First-principles data

With r2SCAN meta-GGA, we obtain for ZnCdMg14O16 (#123) a mean Bader basin volume V_Bader of Mg of 4.5 Å3, a mean Bader basin volume V_Bader of Cd of 12.2 Å3, a mean Bader basin volume V_Bader of Zn of 8.6 Å3 and a mean Bader basin volume V_Bader of O of 14.0 Å3.
With r2SCAN+rVV10, we obtain for LaYSe2 (R3m) a mean Bader basin volume V_Bader of La of 25.9 Å3, a mean Bader basin volume V_Bader of Y of 15.9 Å3 and a mean Bader basin volume V_Bader of Se of 31.4 Å3.
Calculations on B2 CdEr with r2SCAN meta-GGA yield a mean Bader basin volume V_Bader of Er of 18.8 Å3 and a mean Bader basin volume V_Bader of Cd of 31.2 Å3.
Calculations on Am2GaSbO7 (#74) with r2SCAN meta-GGA yield a mean Bader basin volume V_Bader of Ga of 7.5 Å3, a mean Bader basin volume V_Bader of Am of 17.1 Å3, a mean Bader basin volume V_Bader of Sb of 9.1 Å3 and a mean Bader basin volume V_Bader of O of 12.7 Å3.
Calculations on Mn2Cm2O7 (#227) with r2SCAN+U yield a mean Bader basin volume V_Bader of Mn of 7.1 Å3, a mean atomic basin volume of curium from Bader analysis of 15.9 Å3 and a mean Bader basin volume V_Bader of O of 12.0 Å3.
Calculations on AuZr3N (#63) with r2SCAN meta-GGA yield a mean Bader basin volume V_Bader of Zr of 15.4 Å3, a mean Bader basin volume V_Bader of Au of 28.7 Å3 and a mean Bader basin volume V_Bader of N of 12.8 Å3.
Calculations on TlVS2O8 (#147) with r2SCAN+U yield a mean Bader basin volume V_Bader of Tl of 30.4 Å3, a mean Bader basin volume V_Bader of V of 7.9 Å3, a mean Bader basin volume V_Bader of S of 3.5 Å3 and a mean Bader basin volume V_Bader of O of 15.1 Å3.
With r2SCAN+U, we obtain for Sr10CoFe4Mo5O30 (P1) a mean Bader basin volume V_Bader of Sr of 15.8 Å3, a mean Bader basin volume V_Bader of Co of 8.7 Å3, a mean Bader basin volume V_Bader of Fe of 8.5 Å3, a mean Bader basin volume V_Bader of Mo of 8.3 Å3 and a mean Bader basin volume V_Bader of O of 12.7 Å3.
With r2SCAN meta-GGA, we obtain for K2PbSe2O6 (#166) a mean Bader basin volume V_Bader of K of 20.1 Å3, a mean Bader basin volume V_Bader of Pb of 21.8 Å3, a mean Bader basin volume V_Bader of Se of 17.5 Å3 and a mean Bader basin volume V_Bader of O of 16.8 Å3.
Calculations on C14H12CoN8 (P-1) with r2SCAN+rVV10 yield a mean Bader basin volume V_Bader of Co of 11.0 Å3, a mean Bader basin volume V_Bader of C of 9.5 Å3, a mean Bader basin volume V_Bader of N of 14.3 Å3 and a mean Bader basin volume V_Bader of H of 6.1 Å3.
With r2SCAN meta-GGA, we obtain for Ga3Ir2La2 (#12) a mean Bader basin volume V_Bader of La of 22.2 Å3, a mean Bader basin volume V_Bader of Ir of 24.4 Å3 and a mean Bader basin volume V_Bader of Ga of 17.2 Å3.
With r2SCAN+rVV10, we obtain for Li2SrCaI6 (R3) a mean Bader basin volume V_Bader of Li of 4.3 Å3, a mean Bader basin volume V_Bader of Sr of 20.6 Å3, a mean Bader basin volume V_Bader of Ca of 14.8 Å3 and a mean Bader basin volume V_Bader of I of 52.9 Å3.